First-principles data

At the r2SCAN+rVV10 level, PdIrTe4 [P2/m] shows a CIELAB lightness of 81, an a* of -2, a CIELAB b* of 5 and a CIELAB chroma of 6.
According to r2SCAN+rVV10, CrCoS2 [P-4m2] has a 11 component of the elastic stiffness tensor in Voigt notation of 93.6 GPa, a 12 component of the elastic stiffness tensor in Voigt notation of 48.9 GPa, a 13 component of the elastic stiffness tensor in Voigt notation of 16.6 GPa, a 33 component of the elastic stiffness tensor in Voigt notation of 31.4 GPa, a 44 component of the elastic stiffness tensor in Voigt notation of 13.4 GPa and a 66 component of the elastic stiffness tensor in Voigt notation of 69.5 GPa.
According to HSE06, BaBPO5 [P3221] has a calculated band-gap energy of 7.53 eV.
According to r2SCAN, Cu2PtNiSr4P4 [Imm2] has a maximum distance from P to its first-shell neighbors of 2.441 angstrom.
According to r2SCAN, In2Y2Sr [P4/mbm] has a ρλ along the worst axis of 58.3 ×10⁻¹⁶ Ω m² and a current spin polarization of -18 %.
At the r2SCAN with HSE06 band edges level, a VNi3 contact to InAlP2 (001) (remark: this method failed its lab check) shows a ΦBn of 1.09 eV and a ΦBp of 1.14 eV.
According to r2SCAN+rVV10, Rb2NbS3 [P-1] has a density-of-states mass of conduction electrons of 2.5 m_e, a conduction-band effective DOS at 300 K of 1e+20 per cm³, a gap to the next-higher conduction band of 0.40 eV, a hole mass of 5.5 m_e, a valence-band density-of-states effective mass of 7.5 m_e and a valence-band effective DOS at 300 K of 5.2e+20 per cm³.
According to r2SCAN+rVV10, C9H12Cl2N4 [P-1] has a modulus of rigidity of 4.7 GPa, a Young's modulus of 12.7 GPa, a Poisson's ratio ν of 0.35, a crystal density of 1.55 g/cc, a bulk modulus (K) of 13.4 GPa and a universal anisotropy index A^U of 2.6.
At the r2SCAN+rVV10 level, C8H6Cl4CuN4 [P21/c] shows a 46 component of the elastic stiffness tensor in Voigt notation of -2.6 GPa.
According to r2SCAN, SnSiO4 [P312] (+1.5% (0001) biaxial strain) has a conduction-band effective mass of 0.64 m_e.
According to r2SCAN, the (100) surface of Gd2Ti4O11 [C2/c] (ending in O over Gd) has a surface relaxation Δz of the outer O atoms (relative to the slab center, outward positive) of 0.12 angstrom.
According to r2SCAN, BiGaNi2Zr2 [I-42d] has a highest infrared-active longitudinal optical mode frequency of 261 cm-1.
According to r2SCAN, Ni5Cr3 [Cmmm] has a wavelength of the dip in R(λ) of 670 nm and a reflectance at the dip minimum of 55 %.
According to HISS, GaNi2La2 [Immm] has an average DOS within approximately ±0.2 eV of the Fermi level of 0.480 states/eV per atom.
According to r2SCAN+U+rVV10, KLiWBr6 [P-31c] has a tungsten electric field gradient (EFG) asymmetry parameter of 0.00, an electric field gradient Vzz at Br of 28.0 ×10²¹ V/m², a bromine electric field gradient (EFG) asymmetry parameter of 0.31, a magnitude of CQ(Br) of 209 MHz and a highest ν_NQR(Br) of 106 MHz.
At the r2SCAN with spin–orbit coupling level, hole-type charge carriers in GaBaF5 [P212121] (remark: The holes are so heavy that they may hop rather than move in bands, which the calculation assumes) shows a S (600 K, doping 1e+18 cm⁻³) of 879 μV K⁻¹, a S (600 K, doping 1e+19 cm⁻³) of 680 μV K⁻¹, a S (600 K, doping 1e+20 cm⁻³) of 482 μV K⁻¹ and a S (600 K, doping 1e+21 cm⁻³) of 284 μV K⁻¹.
At the r2SCAN+rVV10 level, MnEuBaS3 [Cmcm] shows a centroid of the occupied Mn 3d PDOS (EF = 0) of -3.84 eV, a 3p orbital population per S atom (occupied states) of 5.0 and a centroid of the occupied S 3p PDOS (EF = 0) of -3.80 eV.
According to r2SCAN+rVV10, Pd2Ba6As [C2/m] has a magnetisation μ0M of 0.016 T and a spin polarization at the Fermi level of 20 %.
According to r2SCAN, a chemically disordered alloy of MoNbC [P-31m] has an average volume per atom of 13.2 A^3/atom.
According to r2SCAN, InPtPd2 [P4/mmm] has a modulus of rigidity of 51.7 GPa, a Young's modulus of 142 GPa, a Poisson's ratio ν of 0.37, a crystal density of 13.5 g/cc, a bulk modulus (K) of 180 GPa and a universal anisotropy index A^U of 1.1.
According to r2SCAN with HSE06's shift, amorphous Sn0.72Hf0.28O2 (remark: a learned potential made the glass) has a calculated optical band gap (Tauc) of 3.029 eV and an index of refraction at 633 nm of 2.059.
According to r2SCAN, the (100) surface of Nb5Ge [Cmmm] has a WF of 4.45 eV.
According to HSE06, AlIn3As2Sb2 [R3m] has a calculated energy gap between occupied and unoccupied states of 0.179 eV.
At the r2SCAN level, BiIn2IrO8 [Cmmm] (+0.8% (001) biaxial strain) shows a largest atomic spin magnetic moment of 1.139 μ_B, an E(ε) − E(0) of 1.155 meV atom⁻¹ and a half-trace of the in-plane stress tensor (compression negative) of 2.136 GPa.
According to r2SCAN, Pt2LaSrP2 [P63/mmc] has a CIELAB lightness of 67, an a* of 2, a CIELAB b* of 6 and a CIELAB chroma of 6.
According to r2SCAN, Ti3Au2In [P4/mmm] has a d ln M/d ln V of 0.87.
At the r2SCAN shifted to the HSE06 gap level, Mg3P2 [R-3c] shows a real part of the refractive index at 589 nm with the electric field perpendicular to c of 3.00 and an index of refraction for c-polarized light (589 nm) of 3.04.
According to r2SCAN, GaGeO3 [P-31m] has a modulus of rigidity of 64 GPa and a Young's modulus of 165 GPa.
At the r2SCAN level, Zn6Au6Y [P6/mmm] shows an average volume per atom of 16.7 A^3/atom.
According to PBEsol+DMFT, neutral antisite Fe on the Rh sublattice in FeRhCa3O6 [R-3c] (periodic cell with 44 atoms) has a largest long-lived d-shell local moment in the paramagnetic state of 4.737 μ_B and a largest instantaneous d-shell magnetic moment of 4.762 μ_B.
According to r2SCAN+U, NaMnO2 [Pmmn] (at 300 K) has a frequency at which the normalised accumulated lattice thermal conductivity reaches 50% of 136 cm-1 and a frequency at which the normalised accumulated lattice thermal conductivity reaches 90% of 354 cm-1.
At the PBEsol level, CoPt2TiGe2 [P-6m2] (at a pressure of 3 GPa) shows a calculated band-gap energy of 0.00 eV.